Within r²SCAN, HfTi₅Pd₆ (Cmmm) is found to have a calculated bandgap energy of 0.0 eV.

Sr₄In₄AsP₃ (Pm) (lattice parameters set to Ba₄In₄AsP₃ values) was studied in r²SCAN, where its calculated bandgap energy equals 0.0 eV.

Ba₃SrGe₂O₈ (P-3m1) was studied in GW (G0W0@r2SCAN), where its calculated bandgap energy equals 6.7 eV.

LiAuO₂ (Cmcm) was studied in DD-r2SCANH, where its calculated bandgap energy equals 3.0 eV.